Computed values

DFT-r2SCAN run on Nd4Ni7In8 (Cmmm) finished: E_hull = 4 meV/atom, density of states at the Fermi level = 0.50 per eV per atom, bare electronic specific heat coefficient γ = 22.4 mJ/(mol K²), mass density = 8.35 g cm⁻³
r2SCAN+U run on MnNiSm₂O₆ (P2₁/c) finished: C_V at 50 K = 27 J/(mol K), C_V at 100 K = 76 J/(mol K), C_V at 200 K = 154 J/(mol K), C_V at 298 K = 194 J/(mol K), C_V at 600 K = 233 J/(mol K), C_V at 1000 K = 243 J/(mol K)
DFT-r2SCAN run on In₅Rh₂Ti₄ (P2/m) finished: E_hull = 27 meV/atom, E_coh per atom = 4.23 eV/atom, density of states at the Fermi level = 0.38 per eV per atom, bare electronic specific heat coefficient γ = 9.8 mJ/(mol K²), mass density = 7.83 g cm⁻³
PBEsol+DMFT run on CoCu2In3 (P-3m1) finished: Sommerfeld coefficient γ = 6.240 mJ/(mol K²)
DFT-r2SCAN run on Al₄Cr₃ (I4/mmm) finished: E_hull = 115 meV/atom, E_coh per atom = 3.65 eV/atom, density of states at the Fermi level = 0.34 per eV per atom, bare electronic specific heat coefficient γ = 5.60 mJ/(mol K²), mass density = 4.53 g cm⁻³
PBEsol+DMFT run on Pd3CuO (Pm-3m) finished: Sommerfeld coefficient γ = 11.070 mJ/(mol K²)
DFT-r2SCAN run on Rh₂RuPaH (P4/mmm) finished: E_hull = 12 meV/atom, E_coh per atom = 5.81 eV/atom, density of states at the Fermi level = 0.55 per eV per atom, bare electronic specific heat coefficient γ = 6.50 mJ/(mol K²), mass density = 13.34 g cm⁻³, formation energy E_f calculated with spin–orbit coupling (SOC) = -0.653 eV/atom
DFT-r2SCAN run on CuNbSi (Pnma) finished: E_hull = 23 meV/atom, E_coh per atom = 5.50 eV/atom, density of states at the Fermi level = 0.11 per eV per atom, bare electronic specific heat coefficient γ = 0.81 mJ/(mol K²), mass density = 7.33 g cm⁻³